DFT results

Q: What does r2SCAN+U give for InUCl6 (R-3, No. 148)?
A: The sizes of spin moments (with spin-orbit coupling, U) is 1.04 μB.

Task: estimate the r2SCAN+rVV10 result for Cs3Bi2PuS6 (C2/m, No. 12).
Answer: sizes of spin moments (with spin-orbit coupling, Pu) 4.55 μB and net spin moment (with spin-orbit coupling) 4.84 μB per formula unit

Task: estimate the r2SCAN meta-GGA result for BaSrHfNbO6 (F-43m, No. 216).
Answer: sizes of spin moments (with spin-orbit coupling, Nb) 0.15 μB

Q: What does r2SCAN+U give for KCr2ThO8 (C2, No. 5)?
A: The sizes of spin moments (with spin-orbit coupling, Cr) is 0.42 μB and the net spin moment (with spin-orbit coupling) is 1.00 μB per formula unit.

Q: What does r2SCAN meta-GGA give for Fe3CoPt4 (Pmma)?
A: The sizes of spin moments (with spin-orbit coupling, Fe) is 3.30 μB, the sizes of spin moments (with spin-orbit coupling, Co) is 2.11 μB, the sizes of spin moments (with spin-orbit coupling, Pt) is 0.41 μB and the net spin moment (with spin-orbit coupling) is 13.09 μB per formula unit.

Q: What does r2SCAN meta-GGA give for ScTaMn4 (R3m, No. 160)?
A: The sizes of spin moments (with spin-orbit coupling, Sc) is 0.27 μB, the sizes of spin moments (with spin-orbit coupling, Ta) is 0.70 μB, the sizes of spin moments (with spin-orbit coupling, Mn) is 2.73 μB and the net spin moment (with spin-orbit coupling) is 4.19 μB per formula unit.

Task: estimate the r2SCAN meta-GGA result for LiYbPb (P-6m2, No. 187).
Answer: sizes of spin moments (with spin-orbit coupling, Yb) 0.14 μB

Q: What does r2SCAN+rVV10 give for Rb2Sc2PaTe6 (C2/m)?
A: The sizes of spin moments (with spin-orbit coupling, Pa) is 0.95 μB and the net spin moment (with spin-orbit coupling) is 0.93 μB per formula unit.

Task: estimate the r2SCAN+rVV10 result for K4ScPu3Te8 (R-3m, No. 166).
Answer: sizes of spin moments (with spin-orbit coupling, Pu) 4.79 μB and net spin moment (with spin-orbit coupling) 14.59 μB per formula unit

Q: What does r2SCAN meta-GGA give for ReP2O7 (P21, No. 4)?
A: The sizes of spin moments (with spin-orbit coupling, Re) is 1.44 μB.

Task: estimate the r2SCAN meta-GGA result for Li2HgZnF8 (C2/m, No. 12).
Answer: sizes of spin moments (with spin-orbit coupling, Hg) 0.20 μB, sizes of spin moments (with spin-orbit coupling, Zn) 0.21 μB and net spin moment (with spin-orbit coupling) 1.23 μB per formula unit

Task: estimate the r2SCAN meta-GGA result for Cr5Te6Se2 (C2/m, No. 12).
Answer: sizes of spin moments (with spin-orbit coupling, Te) 0.20 μB, sizes of spin moments (with spin-orbit coupling, Se) 0.18 μB and net spin moment (with spin-orbit coupling) 14.53 μB per formula unit

Q: What does r2SCAN+rVV10 give for K3La3US8 (R-3m)?
A: The sizes of spin moments (with spin-orbit coupling, U) is 1.75 μB and the net spin moment (with spin-orbit coupling) is 1.88 μB per formula unit.

Q: What does r2SCAN+U give for SrLaMnTaO6 (Pc, No. 7)?
A: The sizes of spin moments (with spin-orbit coupling, Mn) is 4.22 μB.

Q: What does r2SCAN+U give for Sr2MnAmO6 (Fm-3m, No. 225)?
A: The sizes of spin moments (with spin-orbit coupling, Mn) is 2.68 μB and the sizes of spin moments (with spin-orbit coupling, Am) is 4.19 μB.

Task: estimate the r2SCAN+rVV10 result for Pa6BCl15 (Im-3m).
Answer: sizes of spin moments (with spin-orbit coupling, Pa) 0.75 μB

Task: estimate the r2SCAN meta-GGA result for PuTa4O12 (I4/mmm).
Answer: sizes of spin moments (with spin-orbit coupling, Pu) 3.54 μB

Q: What does r2SCAN meta-GGA give for Ce2UN3 (Immm, No. 71)?
A: The sizes of spin moments (with spin-orbit coupling, Ce) is 0.54 μB and the sizes of spin moments (with spin-orbit coupling, U) is 0.99 μB.

Q: What does r2SCAN+U+rVV10 give for Tl2Co3Cl8 (C2/m, No. 12)?
A: The sizes of spin moments (with spin-orbit coupling, Co) is 2.67 μB.

Q: What does r2SCAN+rVV10 give for EuSnI4 (P2/m, No. 10)?
A: The sizes of spin moments (with spin-orbit coupling, Eu) is 6.90 μB and the net spin moment (with spin-orbit coupling) is 6.98 μB per formula unit.

Task: estimate the r2SCAN meta-GGA result for Rb2UNpN4 (P2/m).
Answer: sizes of spin moments (with spin-orbit coupling, U) 0.46 μB, sizes of spin moments (with spin-orbit coupling, Np) 2.12 μB and net spin moment (with spin-orbit coupling) 2.77 μB per formula unit

Task: estimate the r2SCAN meta-GGA result for Nb2CoIr5 (Amm2).
Answer: sizes of spin moments (with spin-orbit coupling, Co) 1.59 μB

Q: What does r2SCAN+U give for Na2PbNpI8 (P2/m, No. 10)?
A: The sizes of spin moments (with spin-orbit coupling, Np) is 3.05 μB.

Q: What does r2SCAN meta-GGA give for VWPt6 (P-6m2, No. 187)?
A: The sizes of spin moments (with spin-orbit coupling, V) is 1.49 μB.

Task: estimate the r2SCAN meta-GGA result for Fe2Pd3Pt (Cmcm, No. 63).
Answer: sizes of spin moments (with spin-orbit coupling, Fe) 3.43 μB, sizes of spin moments (with spin-orbit coupling, Pd) 0.32 μB, sizes of spin moments (with spin-orbit coupling, Pt) 0.40 μB and net spin moment (with spin-orbit coupling) 7.95 μB per formula unit

Q: What does r2SCAN meta-GGA give for AmMoO4Br (P-1, No. 2)?
A: The sizes of spin moments (with spin-orbit coupling, Am) is 5.24 μB.

Task: estimate the r2SCAN+rVV10 result for Rb4PdPtAs2 (C2/m).
Answer: sizes of spin moments (with spin-orbit coupling, Pt) 0.20 μB and net spin moment (with spin-orbit coupling) 0.96 μB per formula unit

Task: estimate the r2SCAN+U result for AgPuF5 (C2/c, No. 15).
Answer: sizes of spin moments (with spin-orbit coupling, Pu) 3.33 μB and net spin moment (with spin-orbit coupling) 3.84 μB per formula unit

Task: estimate the r2SCAN+rVV10 result for K4PtAs2 (R-3m, No. 166).
Answer: sizes of spin moments (with spin-orbit coupling, Pt) 0.47 μB and sizes of spin moments (with spin-orbit coupling, As) 0.18 μB

Q: What does r2SCAN+rVV10 give for Rb3TlPu2Se6 (C2/m, No. 12)?
A: The sizes of spin moments (with spin-orbit coupling, Pu) is 4.05 μB and the net spin moment (with spin-orbit coupling) is 7.77 μB per formula unit.

Q: What does r2SCAN meta-GGA give for TaMnNiPt (Pmmm, No. 47)?
A: The sizes of spin moments (with spin-orbit coupling, Ta) is 0.56 μB, the sizes of spin moments (with spin-orbit coupling, Mn) is 2.80 μB and the net spin moment (with spin-orbit coupling) is 1.95 μB per formula unit.

Task: estimate the r2SCAN+rVV10 result for CdInPuBr6 (P-31c).
Answer: sizes of spin moments (with spin-orbit coupling, Pu) 4.65 μB and net spin moment (with spin-orbit coupling) 4.86 μB per formula unit